Calculated properties

* zinc pyrovanadate (P21/c, no. 14): r²SCAN unit cell volume 280.3 Å³, number of formula units Z 2
* Mo2S3Se (C2/m): LDA cell volume (24 atoms) 423.9 Å³, volume per atom 17.66 Å³
* WCo5 (P-62m, no. 189): HSE06 (remark: doubtful: the cell isn't fully relaxed) cell volume V 71.83 Å³, number of atoms in the cell 6, volume per atom 11.97 Å³
* NaPd2 (Fd-3m): MS-PBEl cell volume V (Z = 8) 426.7 Å³
* Mg5CuGa4 (P4/mmm): r²SCAN cell volume V 178.8 Å³, number of atoms in the cell 10
* Ti4WCo (Cmmm, no. 65): PBEsol volume of the unit cell 178.5 Å³, number of formula units Z 2
* ZnGePAs (Cm, no. 8): PBEsol unit cell volume (Z = 2) 169.0 Å³
* TiFe5B2 (Immm, no. 71): PET-OMat-S (machine-learned potential) volume of the conventional unit cell (16 atoms) 168.5 Å³